SrCaZnSbAs [Cmc21] by r²SCAN + SOC (remark: The undoped crystal's own electrons and holes change the coefficient by 10 μV/K or more up to 10¹⁸ per cm³ at 900 K, and the second set's often at heavier doping and lower temperature too. Those values hang on the gap, and on giving electrons and holes the same relaxation time. r2SCAN usually makes a gap too narrow. HSE06 gives these bands a gap of 0.83 eV) → Seebeck coefficient along c at zero doping and T = 300 K 474 μV/K, Seebeck coefficient along c at zero doping and T = 600 K 225 μV/K, Seebeck coefficient along c at zero doping and T = 900 K 157 μV/K
tetragonal Bi3O2Se3 [I4/mmm] by r²SCAN + SOC (remark: The undoped crystal's own electrons and holes change the coefficient by 10 μV/K or more up to 10¹⁹ per cm³ at 300 K, up to 10²⁰ at 600 K and up to 10²⁰ at 900 K, and the second set's often at heavier doping and lower temperature too. Those values, of which some even have their sign reversed, hang on the gap, and on giving electrons and holes the same relaxation time. r2SCAN usually makes a gap too narrow) → intrinsic Seebeck coefficient at 300 K -247 μV/K, intrinsic Seebeck coefficient at 600 K -142 μV/K, intrinsic Seebeck coefficient at 900 K -106 μV/K
orthorhombic SrCaZnAs2 [Cmc21] by r²SCAN + SOC (remark: The undoped crystal's own electrons and holes change the coefficient by 10 μV/K or more up to 10¹⁸ per cm³ at 900 K, and the second set's often at heavier doping and lower temperature too. Those values hang on the gap, and on giving electrons and holes the same relaxation time. r2SCAN usually makes a gap too narrow. HSE06 gives these bands a gap of 1.24 eV) → thermopower S (undoped, a direction, 600 K) -484 μV/K, thermopower S (undoped, a direction, 900 K) -360 μV/K, intrinsic Seebeck coefficient along the b axis at 600 K 204 μV/K, intrinsic Seebeck coefficient along the b axis at 900 K 191 μV/K, Seebeck coefficient along c at zero doping and T = 600 K 182 μV/K, Seebeck coefficient along c at zero doping and T = 900 K 89 μV/K
CaGaSn [P63/mmc] by r²SCAN + SOC (remark: The undoped crystal's own electrons and holes change the coefficient by 10 μV/K or more up to 10²⁰ per cm³ at 300 K, up to 10²⁰ at 600 K and up to 10²¹ at 900 K, and the second set's often at heavier doping and lower temperature too. Those values, of which some even have their sign reversed, hang on the overlap, and on giving electrons and holes the same relaxation time. r2SCAN can close a real gap. HSE06 gives these bands no gap) → thermopower S (undoped, a direction, 300 K) -15 μV/K, thermopower S (undoped, a direction, 600 K) -31 μV/K, thermopower S (undoped, a direction, 900 K) -42 μV/K, Seebeck coefficient along c at zero doping and T = 900 K -28 μV/K